Computed values

We ran r²SCAN on the yttrium iridium silicide Y2Ir3Si (R-3m, rhombohedral) and found that its unscreened Drude plasma energy is 4.39 eV, its smallest principal value of unscreened ħω_p is 3.78 eV, its energy of the lowest-lying plasmon is 17.90 eV, its solar absorptivity of the opaque material is 40 %, its visible light transmittance of a 10 nm film is 20 % and its energy width ΔE of the hyperbolic window is 0.00 eV. We ran r2SCAN+rVV10 on the barium gold bismuth arsenide BaAu2BiAs (P21/m, monoclinic) and found that its unscreened Drude plasma energy is 3.88 eV, its smallest principal value of unscreened ħω_p is 2.10 eV, its energy of the lowest-lying plasmon is 11.44 eV, its solar absorptivity of the opaque material is 49 %, its visible light transmittance of a 10 nm film is 28 % and its energy width ΔE of the hyperbolic window is 0.02 eV. We ran r²SCAN on Au6AlGe2 (C2/m) and found that its unscreened Drude plasma energy is 5.79 eV, its smallest principal value of unscreened ħω_p is 5.52 eV, its energy of the lowest-lying plasmon is 11.73 eV, its plasmonic figure of merit −ε′/ε″ at 633 nm is 0.62, its solar absorptivity of the opaque material is 28 % and its visible light transmittance of a 10 nm film is 20 %. When Sr2Mg4SnGe3 (P-4m2) is calculated with r²SCAN, the unscreened Drude plasma energy is 4.34 eV, the smallest principal value of unscreened ħω_p is 0.66 eV, the energy of the lowest-lying plasmon is 12.42 eV, the solar absorptivity of the opaque material is 49 %, the visible light transmittance of a 10 nm film is 26 % and the energy width ΔE of the hyperbolic window is 1.06 eV. When the Ca-La-Mg compound Ca3LaMg4 (P4/mmm, tetragonal) is calculated with r²SCAN, the unscreened Drude plasma energy is 3.72 eV, the smallest principal value of unscreened ħω_p is 2.98 eV, the energy of the lowest-lying plasmon is 9.94 eV, the plasmonic figure of merit −ε′/ε″ at 633 nm is 0.70, the solar absorptivity of the opaque material is 34 % and the visible light transmittance of a 10 nm film is 39 %. We ran r²SCAN on TiTaRh2 (P4/mmm) and found that its unscreened Drude plasma energy is 4.49 eV, its smallest principal value of unscreened ħω_p is 3.04 eV, its energy of the lowest-lying plasmon is 9.73 eV, its solar absorptivity of the opaque material is 40 %, its visible light transmittance of a 10 nm film is 18 % and its energy width ΔE of the hyperbolic window is 0.00 eV. When ScCu2Si3 (C2/m) is calculated with r²SCAN, the unscreened Drude plasma energy is 3.69 eV, the smallest principal value of unscreened ħω_p is 2.58 eV, the energy of the lowest-lying plasmon is 17.39 eV, the solar absorptivity of the opaque material is 43 %, the visible light transmittance of a 10 nm film is 18 % and the energy width ΔE of the hyperbolic window is 0.00 eV. We ran r²SCAN on the Pd-Cu-Ga compound PdCu3Ga3 (P63/m, hexagonal) and found that its unscreened Drude plasma energy is 6.47 eV, its smallest principal value of unscreened ħω_p is 5.80 eV, its energy of the lowest-lying plasmon is 15.35 eV, its plasmonic figure of merit −ε′/ε″ at 633 nm is 0.15, its solar absorptivity of the opaque material is 32 % and its visible light transmittance of a 10 nm film is 22 %.